Task: estimate the DFT (r2SCAN) result for YNbF6 [P3].
Answer: unit cell volume (Z = 9) 1215 Å³

Task: estimate the DFT-PBEsol result for cerium titanium oxide (Ce3TiO8) [No. 12].
Answer: unit cell volume 290.9 Å³ and number of atoms in the cell 24

Task: estimate the DFT-PBEsol result for La4Ac2O6Te3 [I4/mmm].
Answer: unit cell volume (30 atoms) 669.3 Å³ and volume per atom 22.31 Å³

Task: estimate the DFT-PBEsol result for strontium tin lead hydride (Sr2SnPbH12) [No. 148].
Answer: unit cell volume (hexagonal axes) 531.3 Å³, number of atoms in the cell 48 and volume per atom 11.07 Å³

Task: estimate the DFT (r2SCAN) result for KLaHf2S6 [P-31m].
Answer: unit cell volume 302.7 Å³ and number of atoms in the cell 10

Task: estimate the DFT (r2SCAN) result for tin lead selenide (SnPb3Se4) [No. 221].
Answer: unit cell volume 231.8 Å³, number of atoms in the cell 8 and volume per atom 28.97 Å³

Q: What does r²SCAN+SOC give for intermetallic Mg5Zn [No. 38]?
A: The unit cell volume (Z = 2) is 249.5 Å³.

Q: What does DFT (r2SCAN) give for strontium gold scandium selenide (SrAuScSe3) [No. 11]?
A: The unit cell volume (Z = 2) is 290.4 Å³.

Task: estimate the DFT (r2SCAN) result for intermetallic Pr2Cu7Al3 [No. 10].
Answer: unit cell volume 194.0 Å³ and number of formula units Z 1

Q: What does SevenNet-0 (machine-learned potential) give for rhodium germanide (Rh5Ge3) [No. 55]?
A: The unit cell volume is 232.3 Å³ and the number of formula units Z is 2.

Q: What does DFT (r2SCAN) give for lithium copper thorium sulfide (LiCuThS3) [No. 63]?
A: The unit cell volume (Z = 4) is 512.4 Å³.

Task: estimate the BLYP result for ordered Sn0.75Si0.25O2 [No. 65].
Answer: unit cell volume 280.6 Å³ and number of atoms in the cell 24